First-principles data

At the DFT-PBEsol level, NbMo2Ge2Si4 (space group Fmm2) shows a cell volume V of 510.3 Å³ and a number of formula units Z of 4.